{"compound": "CuMg7O8", "space_group": "P4/mmm", "method": "DFT (r2SCAN)", "spin polarisation of current [%]": -99}
{"compound": "Ag1 Br8 Ce2", "space_group": "#12", "method": "r²SCAN+rVV10", "spin polarisation of current [%]": 100}
{"compound": "Ce3 Na3 S8 Ti1", "space_group": "#166", "method": "DFT (r2SCAN)", "spin polarisation of current [%]": 100}